optB88-vdW gives InF3 [R-3c] (remark: doubtful: it relaxed to a cell whose proportions differ from the given one's by over 8%) a unit-cell volume (hexagonal axes) of 346.7 Å³ and a number of formula units Z of 6. r2SCAN+U predicts that V2TiLiO6 [P1] has a unit-cell volume of 99.10 Å³ and a number of formula units Z of 1.